First-principles data

Compound, Space group, Method, Remark, Result
LaPdScSe3, #11, r2SCAN + SOC, "The undoped crystal's own electrons and holes change the coefficient by 10 μV/K or more up to 10²⁰ per cm³ at 300 K, up to 10²⁰ at 600 K and up to 10²⁰ at 900 K, and the second set's often at heavier doping and lower temperature too. Those values, of which some even have their sign reversed, hang on the overlap, and on giving electrons and holes the same relaxation time. r2SCAN can close a real gap. HSE06 gives these bands a gap of 0.21 eV", intrinsic Seebeck coefficient along the least conductive principal axis at 300 K -5 μV K⁻¹; intrinsic Seebeck coefficient along the least conductive principal axis at 600 K -31 μV K⁻¹; intrinsic Seebeck coefficient along the least conductive principal axis at 900 K -29 μV K⁻¹
CuInSeS, #9, r2SCAN + SOC, "The undoped crystal's own electrons and holes change the coefficient by 10 μV/K or more up to 10¹⁸ per cm³ at 300 K, up to 10¹⁹ at 600 K and up to 10²⁰ at 900 K, and the second set's often at heavier doping and lower temperature too. Those values, of which some even have their sign reversed, hang on the gap, and on giving electrons and holes the same relaxation time. r2SCAN usually makes a gap too narrow. HSE06 gives these bands a gap of 1.00 eV", intrinsic Seebeck coefficient along the least conductive principal axis at 300 K -337 μV K⁻¹; intrinsic Seebeck coefficient along the least conductive principal axis at 600 K -151 μV K⁻¹; intrinsic Seebeck coefficient along the least conductive principal axis at 900 K -97 μV K⁻¹
BaAuTeF, P4/nmm, r2SCAN + SOC, "The undoped crystal's own electrons and holes change the coefficient by 10 μV/K or more up to 10¹⁸ per cm³ at 900 K, and the second set's often at heavier doping and lower temperature too. Those values hang on the gap, and on giving electrons and holes the same relaxation time. r2SCAN usually makes a gap too narrow. HSE06 gives these bands a gap of 1.33 eV", intrinsic S_aa(600 K) -178 μV K⁻¹; intrinsic S_aa(900 K) -126 μV K⁻¹; Seebeck coefficient along c at zero doping and T = 600 K -774 μV K⁻¹; Seebeck coefficient along c at zero doping and T = 900 K -526 μV K⁻¹
SrIn2P2, #194, r2SCAN + SOC, "The undoped crystal's own electrons and holes change the coefficient by 10 μV/K or more up to 10¹⁸ per cm³ at 900 K, and the second set's often at heavier doping and lower temperature too. Those values hang on the gap, and on giving electrons and holes the same relaxation time. r2SCAN usually makes a gap too narrow. HSE06 gives these bands a gap of 1.03 eV", intrinsic S_aa(600 K) -498 μV K⁻¹; intrinsic S_aa(900 K) -370 μV K⁻¹; Seebeck coefficient along c at zero doping and T = 600 K 353 μV K⁻¹; Seebeck coefficient along c at zero doping and T = 900 K 372 μV K⁻¹
Sr2Cu2ZrS5, #12, r2SCAN + SOC, "The undoped crystal's own electrons and holes change the coefficient by 10 μV/K or more up to 10¹⁸ per cm³ at 300 K, up to 10¹⁹ at 600 K and up to 10²⁰ at 900 K, and the second set's often at heavier doping and lower temperature too. Those values, of which some even have their sign reversed, hang on the gap, and on giving electrons and holes the same relaxation time. r2SCAN usually makes a gap too narrow. HSE06 gives these bands a gap of 0.91 eV", intrinsic Seebeck coefficient along the least conductive principal axis at 300 K 219 μV K⁻¹; intrinsic Seebeck coefficient along the least conductive principal axis at 600 K 164 μV K⁻¹; intrinsic Seebeck coefficient along the least conductive principal axis at 900 K 133 μV K⁻¹
LaAgOTe, #129, r2SCAN + SOC, -, intrinsic S_aa(900 K) 587 μV K⁻¹; Seebeck coefficient along c at zero doping and T = 900 K -726 μV K⁻¹
CdO, P3m1, r2SCAN + SOC, "The undoped crystal's own electrons and holes change the coefficient by 10 μV/K or more up to 10¹⁹ per cm³ at 300 K, up to 10²⁰ at 600 K and up to 10²⁰ at 900 K, and the second set's often at heavier doping and lower temperature too. Those values, of which some even have their sign reversed, hang on the gap, and on giving electrons and holes the same relaxation time. r2SCAN usually makes a gap too narrow", "S (undoped, 300 K) -158 μV K⁻¹; S (undoped, 600 K) -115 μV K⁻¹; S (undoped, 900 K) -99 μV K⁻¹"
PrP5, P21/m, HSE06, -, intrinsic thermopower along the most conductive direction at 300 K -55 μV K⁻¹; intrinsic thermopower along the most conductive direction at 600 K -75 μV K⁻¹; intrinsic thermopower along the most conductive direction at 900 K -82 μV K⁻¹; intrinsic S at T = 300 K along the principal axis with the second-largest σ -654 μV K⁻¹; intrinsic S at T = 600 K along the principal axis with the second-largest σ -395 μV K⁻¹; intrinsic S at T = 900 K along the principal axis with the second-largest σ -299 μV K⁻¹